Simulation summary

| Compound | Symmetry | Theory | Volume of the unit cell [Å³] | Number of formula units Z | Volume per atom [Å³] |
|---|---|---|---|---|---|
| AlB3N3Sb | Pmm2 | PBE+D3(BJ) | 99.02 | 1 | 12.38 |